DFT results

| Formula | Space group | Functional | Result |
|---|---|---|---|
| rhombohedral Rh3Tl2NaF12 | #166 | r2SCAN shifted to the HSE06 gap | refractive index at 589 nm (E ⊥ c) 1.86; refractive index at 589 nm for light polarized along c 1.80 |
| ZnInGaSe2S2 | C2 | r2SCAN shifted to the HSE06 gap | RI at 589 nm (vibration direction 14° from a) 2.60; refractive index at 589 nm for light polarized along b 2.60; refractive index at 589 nm at 58° to the c axis 2.64 |
| α-V2Cu3O8 | - | r2SCAN shifted to the HSE06 gap | principal refractive index at 589 nm (56° from b) 2.14; refractive index at 589 nm at 34° to the c axis 2.22; RI at 589 nm (vibration direction 36° from a) 2.46 |
| CdPdO3 | R-3 | r2SCAN shifted to the HSE06 gap | refractive index at 589 nm (E ⊥ c) 3.08; refractive index at 589 nm for light polarized along c 2.97 |